crystal & symmetry & case & theory & lattice thermal conductivity along the a axis within a single 100 nm grain [W m⁻¹ K⁻¹] & phonon thermal conductivity in the b direction inside one 100 nm grain [W m⁻¹ K⁻¹] & κ$_L$ ∥ c (within one 100 nm grain) [W m⁻¹ K⁻¹] \\
\hline
orthorhombic AgRhSnS$_4$ & Imma, #74 & evaluated at temperature T = 300 K & r²SCAN & 2.8 & 2.7 & 2.2 \\